tetragonal Mg2NbRh3 [P4/mmm, no. 123] was studied in r2SCAN meta-GGA, where its energy above the convex hull equals 48 meV/atom, its cohesive energy Ec equals 4.92 eV per atom, its density of states at the Fermi level equals 0.33 per eV per atom, its bare linear specific-heat coefficient γb equals 4.62 mJ/(mol K²) and its calculated density equals 8.11 g/cm³.
orthorhombic Sr2F5 [Ibam, no. 72] was studied in r2SCAN meta-GGA, where its energy above the convex hull equals 32 meV/atom, its cohesive energy Ec equals 4.75 eV per atom, its density of states at the Fermi level equals 0.10 per eV per atom, its bare linear specific-heat coefficient γb equals 1.54 mJ/(mol K²) and its calculated density equals 4.58 g/cm³.